Simulation summary

Crystal  Symmetry  Theory  Result  measured
ordered Cd0.5Hg0.5S  I-42d, no. 122  PET-OMAD-S (machine-learned potential)  lowest optical phonon at the zone centre (negative if imaginary) 29.93 cm⁻¹; mean linear thermal expansion coefficient at 300 K 2.046 10⁻⁶/K; mean Grüneisen parameter at 300 K 0.235; heat capacity at constant pressure at 300 K 46.72 J/(mol K); entropy at 298.15 K 81.20 J/(mol K)  -
VRbO3  Pbcm, no. 57  r2SCAN meta-GGA  isochoric heat capacity (50 K) 33.0 J/(mol K); isochoric heat capacity (100 K) 57.5 J/(mol K); isochoric heat capacity (200 K) 82.5 J/(mol K); isochoric heat capacity (298 K) 96.0 J/(mol K); isochoric heat capacity (600 K) 114.0 J/(mol K); isochoric heat capacity (1000 K) 120.5 J/(mol K)  -
La2Pb2O7  Fd-3m, no. 227  a learned potential, harmonic, at constant volume, on a structure that the potential relaxed and DFT didn't  harmonic heat capacity at 298 K by a learned potential 226 J/(mol K)  -
TiN  Pm-3m, no. 221  PBEsol+DMFT  electronic heat capacity coefficient γ 4.100 mJ/(mol K²)  TiN (Fm-3m): Sommerfeld coefficient 2.5 mJ/(mol K²) (low-temperature specific heat)
NbFeSe2  P2_1/c, no. 14  r2SCAN+rVV10  energy above hull 152 meV/atom; cohesive energy 4.91 eV/atom; states at Fermi level 0.19 per eV per atom; unenhanced Sommerfeld coefficient 1.84 mJ/(mol K²); density 6.28 g/cm³  -
GaInAu2Ca  P4/nmm, no. 129  r2SCAN meta-GGA  energy above hull 59 meV/atom; cohesive energy 3.38 eV/atom; states at Fermi level 0.39 per eV per atom; unenhanced Sommerfeld coefficient 4.65 mJ/(mol K²); density 9.27 g/cm³; formation energy with spin-orbit coupling -0.559 eV/atom  -
BiNiSe  P2_13, no. 198  PBEsol+DMFT  electronic heat capacity coefficient γ 4.590 mJ/(mol K²)  -
Ni4Cu3In  Pmma  r2SCAN meta-GGA  energy above hull 83 meV/atom; cohesive energy 4.06 eV/atom; states at Fermi level 0.59 per eV per atom; unenhanced Sommerfeld coefficient 11.20 mJ/(mol K²); density 9.40 g/cm³  -
CoIr3Ni3Ru5  Imm2, no. 44  PBEsol+DMFT  electronic heat capacity coefficient γ 50.87 mJ/(mol K²)  -
Pt12CoNi2  I4/m  PBEsol+DMFT  electronic heat capacity coefficient γ 101.80 mJ/(mol K²)  -
NiMg2Sc2  I4/mmm, no. 139  r2SCAN meta-GGA  energy above hull 0.0 meV/atom; cohesive energy 3.45 eV/atom; states at Fermi level 0.46 per eV per atom; unenhanced Sommerfeld coefficient 5.45 mJ/(mol K²); density 3.26 g/cm³  -
CsReH2Br8  C2/m  r2SCAN+rVV10  energy above hull 36 meV/atom; cohesive energy 2.73 eV/atom; states at Fermi level 0.27 per eV per atom; unenhanced Sommerfeld coefficient 7.7 mJ/(mol K²); density 4.48 g/cm³; formation energy with spin-orbit coupling -0.617 eV/atom  -
MoAs  P-6m2, no. 187  r2SCAN meta-GGA  energy above hull 38 meV/atom; cohesive energy 4.52 eV/atom; states at Fermi level 0.42 per eV per atom; unenhanced Sommerfeld coefficient 1.96 mJ/(mol K²); density 8.79 g/cm³  -
ErHgGa  P63mc  r2SCAN, harmonic  ratio of the lowest phonon gap's upper edge to its lower (1 if there is no gap) by r2SCAN 1.21; zero-point energy by r2SCAN 20.6 meV per atom; vibrational entropy at 298 K by r2SCAN 130.5 J/(mol K)  -
Cu4TlSe3  P4/mmm, no. 123  r2SCAN meta-GGA  energy above hull 18 meV/atom; cohesive energy 3.40 eV/atom; states at Fermi level 0.35 per eV per atom; unenhanced Sommerfeld coefficient 6.64 mJ/(mol K²); density 7.44 g/cm³; formation energy with spin-orbit coupling -0.221 eV/atom  -
Au6MgCa2  P-3m1, no. 164  r2SCAN meta-GGA  energy above hull 69 meV/atom; cohesive energy 3.54 eV/atom; states at Fermi level 0.31 per eV per atom; unenhanced Sommerfeld coefficient 6.48 mJ/(mol K²); density 11.45 g/cm³; formation energy with spin-orbit coupling -0.609 eV/atom  -